At the r²SCAN level, Nb5Au (Cmmm) shows a states at Fermi level with spin-orbit coupling of 0.83 per eV per atom.

At the r²SCAN level, ordered CuTe0.5Se0.25S0.25 (I-42m) shows a bulk modulus of 73 GPa.